First-principles data

ordered Sr0.5Ca0.5Se (P4/nmm, tetragonal), V(Se) center, 2c site (0.25, 0.25, 0.38), most favorable growth conditions for this defect | r²SCAN+rVV10 with HSE06 band edges (remark: further charges may be stable) | E_f(q = +2, E_F = E_VBM) -3.38 eV | E_f(q = +1, E_F = E_VBM) -1.94 eV | E_f(q = 0, E_F = E_VBM) 0.55 eV
In5IrYb (P4/mmm, tetragonal) | r²SCAN | N(E_F) with SOC 0.49 per eV per atom